Simulation summary

wurtzite boron phosphide | DFT (LDA) | volume of the conventional unit cell (4 atoms) 45.30 Å³
hexagonal Ag1 In1 Zr1 in P63/mmc | DFT-HSE06 | volume of the conventional unit cell 123.2 Å³ | number of formula units Z 2
tetragonal Ca1 Ge1 Ru2 Si1 Sr1 in P4mm | DFT-HSE06 | volume of the conventional unit cell 130.3 Å³ | number of formula units Z 1
cubic barium zirconate in Pm-3m | DFT-r2SCAN | volume of the conventional unit cell 74.26 Å³ | number of formula units Z 1
cubic nickel diantimonide (NiSb2) in Fm-3m | HSEsol | volume of the conventional unit cell 247.4 Å³ | number of formula units Z 4
IrCo3 in R-3m | SevenNet-0 (machine-learned potential) | volume of the conventional unit cell (hexagonal axes) 146.2 Å³ | number of atoms in the cell 12
tetragonal Cu1 O2 Rb5 S1 in P4/mmm | r2SCAN+rVV10 | volume of the conventional unit cell (Z = 1) 267.8 Å³ | volume per atom 29.75 Å³
monoclinic C7H13Cl2N3O2 in P21 | r2SCAN+rVV10 | volume of the conventional unit cell 521.6 Å³ | number of atoms in the cell 54 | volume per atom 9.660 Å³
Fe3Co5Pt8 in Amm2 | DFT-PBEsol | volume of the conventional unit cell 420.2 Å³ | number of atoms in the cell 32
trigonal C1 Si4 Sn1 in P3m1 | r2SCAN+rVV10 | volume of the conventional unit cell (Z = 2) 217.0 Å³
hexagonal Al1 C2 P1 V4 in P-6m2 | DFT-PBEsol | volume of the conventional unit cell (8 atoms) 89.99 Å³
rhombohedral Ru1 Sc2 Zn3 in R-3m | DFT-r2SCAN | volume of the conventional unit cell (hexagonal axes) 290.9 Å³ | number of atoms in the cell 18